Simulation summary

At the r2SCAN level, ThIr in No. 62 shows a density of 14.97 g/cm³, an energy above competing phases of 27 meV/atom, a cohesive energy of 7.60 eV/atom and a states at Fermi level of 0.58 per eV per atom.
According to r2SCAN, RbMgZr2F11 in Cm has a density of 4.08 g/cm³, an energy above competing phases of 14 meV/atom and a cohesive energy of 5.46 eV/atom.
According to r2SCAN+rVV10, matlockite (PbClF) in P4/nmm has a density of 7.24 g/cm³, an energy above competing phases of -47 meV/atom and a cohesive energy of 3.86 eV/atom. As measured, PbClF (P4/nmm) has a density of 7.05 g/cm³ (matlockite).
According to r2SCAN+rVV10, Gd2GeBr2 in No. 164 has a density of 6.16 g/cm³, an energy above competing phases of -68 meV/atom and a cohesive energy of 4.76 eV/atom.
At the r2SCAN level, L21 Au2MnAl shows a density of 12.25 g/cm³, an energy above competing phases of 16 meV/atom, a cohesive energy of 3.78 eV/atom and a states at Fermi level of 0.36 per eV per atom.
At the r2SCAN+rVV10 level, BeSbF5 in No. 1 shows a density of 3.87 g/cm³, an energy above competing phases of 24 meV/atom and a cohesive energy of 4.51 eV/atom.
At the r2SCAN level, LiPd4Cd3 in No. 123 (spin-paired calculation) shows a density of 10.00 g/cm³, a cohesive energy of 3.10 eV/atom and a states at Fermi level of 0.253 per eV per atom.
At the r2SCAN level, MgTi3C in No. 221 shows a density of 3.90 g/cm³, an energy above competing phases of 63 meV/atom, a cohesive energy of 5.06 eV/atom and a states at Fermi level of 0.56 per eV per atom.
According to r2SCAN+D4, YCl3 in C2/m has a density of 2.63 g/cm³. When it is measured, the density is 2.61 g/cm³ (monoclinic, 298 K, X-ray density).
According to PBEsol, NaCaP in No. 62 has a density of 2.16 g/cm³.
At the r2SCAN+U+rVV10 level, MnI2 (manganese(II) iodide) in No. 58 shows a density of 5.09 g/cm³. In experiments on MnI2 (P-3m1), the density is 5.01 g/cm³.
According to r2SCAN+rVV10, TlMo2TcTe3 in No. 11 has a density of 8.19 g/cm³, an energy above competing phases of 36 meV/atom, a cohesive energy of 4.36 eV/atom and a states at Fermi level of 0.56 per eV per atom.